DFT results

Ru4S3OCl4 [P3m1] by DFT (PBEsol) => electronic DOS in a window of about ±0.4 eV centered on the Fermi energy 0.864 states/eV per atom, maximum spin magnetic moment on a single atom 0.000 μB